r²SCAN run on Ti2AuN [P63/mmc] finished: unscreened intraband plasma energy = 2.96 eV, lowest of the three principal unscreened plasma energies = 2.30 eV, energy of the lowest plasmon mode = 12.94 eV, solar absorptivity of the opaque material = 41 %, T_vis of a 10 nm film = 23 %, width of the photon-energy range with hyperbolic dispersion = 0.00 eV